Calculated properties

Q: What does DFT-r2SCAN give for ZnO (zinc(II) oxide) [P63mc]?
A: The bulk over shear modulus is 3.63, the longitudinal sound speed is 5.99 km/s, the transverse sound speed is 2.69 km/s, the mean sound speed is 3.03 km/s, the Debye temperature is 397 K and the minimum lattice thermal conductivity is 1.2 W/(m K).
As measured, ZnO (wurtzite, P63mc) has a transverse speed of sound of 2945 m/s and a Debye temperature of 416 K (extrapolated to 0 K). As measured, ZnO (zincite, P63mc) has a longitudinal speed of sound of 6.4 km/s.

Task: estimate the SevenNet-0 (machine-learned potential) result for MgO2 (magnesium peroxide) [Pa-3] (-3% biaxial strain in the (001) plane).
Answer: lowest optical phonon at the zone centre (negative if imaginary) 155.6 cm⁻¹

Q: What does DFT-r2SCAN give for ScRhZn [P-62m]?
A: The wavelength (dip in reflectance) is 580 nm and the reflectance (dip in reflectance) is 44 %.

Q: What does r2SCAN and r2SCAN+rVV10 give for BaAu2SiSe3S [P1] (remark: signs depend on the cell's orientation)?
A: The Pockels coefficient (r23) is 0.24 pm/V, the Pockels coefficient (r43) is -0.23 pm/V, the Pockels coefficient (r61) is -0.21 pm/V, the Pockels coefficient (r11) is -0.19 pm/V, the Pockels coefficient (r52) is -0.11 pm/V and the Pockels coefficient (r41) is 0.10 pm/V.

Q: What does DFT-r2SCAN give for SrAgZn2Sn [Imm2] (remark: metallic, and in good metals electrons carry most of the heat)?
A: The electronic thermal conductivity by Wiedemann Franz at 300 K is 30 W/(m K), the bulk over shear modulus is 3.03, the longitudinal sound speed is 3.55 km/s, the transverse sound speed is 1.70 km/s, the mean sound speed is 1.91 km/s, the Debye temperature is 201 K and the minimum lattice thermal conductivity is 0.48 W/(m K).

Task: estimate the DFT-r2SCAN result for Y3Pt12Ga [P4/mmm].
Answer: states at Fermi level with spin-orbit coupling 0.69 per eV per atom

Q: What does rVV10 give for W4Te3S5 [Pm]?
A: The density of states within about 0.4 eV of the Fermi level is 0.276 states/eV per atom and the energy of mixing from WTe2 and WS2 in the Pmn21 structure is -12.02 meV/atom.

Task: estimate the r2SCAN+rVV10 result for rhombohedral Ni3C (01-12) with a fcc Cu (111) overlayer.
Answer: work of separation 3.87 J/m², shortest distance across 2.39 Å and contact potential 0.271 eV